crystal  space group  theory  result
HfScSrBaO6  #216  r2SCAN+rVV10  energy of formation -3.40 eV per atom
Ca12As5N2  #12  r2SCAN+rVV10  states at the Fermi level per eV per atom of its element (Ca 3d) 0.29; states at the Fermi level per eV per atom of its element (As 4s) 0.018; states at the Fermi level per eV per atom of its element (As 4p) 0.090; states at the Fermi level per eV per atom of its element (N 2p) 0.060